* C$_{20}$H$_{18}$ [C2]: r²SCAN+rVV10 unit cell volume (Z = 2) 660.4 Å³, volume per atom 8.690 Å³
* α-TiAu: r2SCAN unit cell volume 67.32 Å³, number of formula units Z 2
* LaNiBN [P4/nmm]: LDA unit cell volume 98.85 Å³, number of formula units Z 2, volume per atom 12.36 Å³
* Sn$_2$STe [P4/mmm]: r2SCAN unit cell volume (4 atoms) 115.1 Å³, volume per atom 28.77 Å³
* CsRbMn$_2$H$_6$ [Fm$\bar{3}$m]: r²SCAN+rVV10 unit cell volume 555.2 Å³, number of atoms in the cell 40
* TiGaSi [Cmcm]: r2SCAN unit cell volume (12 atoms) 179.3 Å³
* YPSe$_3$ [P2$_1$]: r²SCAN+rVV10 unit cell volume (40 atoms) 1024 Å³
* Ca$_3$UN$_4$ [I4/mmm]: r²SCAN+rVV10 unit cell volume (Z = 2) 233.3 Å³, volume per atom 14.58 Å³